Calculated properties

r2SCAN meta-GGA predicts that Sr4PbS5 (space group I4/m) has a unit cell volume of 548.5 Å³ and a number of formula units Z of 2.

r²SCAN+rVV10 gives K<sub>2</sub>AtBr<sub>5</sub> (space group P-1, no. 2) a unit cell volume of 298.1 Å³ and a number of formula units Z of 1.

GFN1-xTB (tight binding) gives titania (TiO<sub>2</sub>) (space group Pnma, no. 62) (remark: doubtful: it relaxed to a cell whose proportions differ from the given one's by over 8%) a unit cell volume (Z = 4) of 178.2 Å³ and a volume per atom of 14.85 Å³.

r2SCAN meta-GGA predicts that CaLaAl2 (space group P21/m) has a unit cell volume of 209.3 Å³ and a number of formula units Z of 2.

SOGGA gives FeRh4 (space group I4/m) (remark: not the ground state) a unit cell volume of 130.2 Å³ and a number of formula units Z of 2.

LDA+U predicts that H<sub>4</sub>CuO<sub>2</sub>F<sub>2</sub> (space group C2/m, no. 12) has a unit cell volume of 138.3 Å³ and a number of formula units Z of 2.

r²SCANh predicts that Zn<sub>3</sub>Mn<sub>5</sub>O<sub>8</sub> (space group I-43m, no. 217) has a unit cell volume of 801.3 Å³, a number of formula units Z of 4 and a volume per atom of 12.52 Å³.

GGA-PBEsol gives CsLu<sub>2</sub>CAs (space group P4mm, no. 99) a unit cell volume (Z = 1) of 158.3 Å³ and a volume per atom of 31.66 Å³.

r2SCAN meta-GGA predicts that MgSc<sub>3</sub>Zn (space group Cmcm, no. 63) has a unit cell volume of 430.4 Å³, a number of formula units Z of 4 and a volume per atom of 21.52 Å³.

r²SCAN+rVV10 predicts that plutonium diantimonide (PuSb<sub>2</sub>) (space group Cmce, no. 64) has a unit cell volume of 667.0 Å³ and a number of formula units Z of 8.

r2SCAN meta-GGA predicts that Mg<sub>2</sub>ZrGeO<sub>6</sub> (space group R3, no. 146) has a unit cell volume (hexagonal axes, 30 atoms) of 315.0 Å³.

HSE06 hybrid DFT gives vanadium dioxide (VO<sub>2</sub>) (space group Cmcm, no. 63) a unit cell volume (Z = 8) of 285.4 Å³.

SevenNet-l3i5 (machine-learned potential) predicts that CdIn<sub>2</sub>SiO<sub>6</sub> (space group P-6m2, no. 187) has a unit cell volume of 131.7 Å³ and a number of atoms in the cell of 10.

vdW-DF3-opt2 gives LiNbO3-type lithium tantalate a unit cell volume (hexagonal axes) of 316.8 Å³ and a number of atoms in the cell of 30.

GGA-PBEsol predicts that LiFeSeS (space group I2<sub>1</sub>2<sub>1</sub>2<sub>1</sub>, no. 24) (remark: not the ground state; doubtful) has a unit cell volume of 302.0 Å³ and a number of atoms in the cell of 16.

PET-OMat-S (machine-learned potential) predicts that BaCaPb (space group Pnma) has a unit cell volume of 477.3 Å³ and a number of atoms in the cell of 12.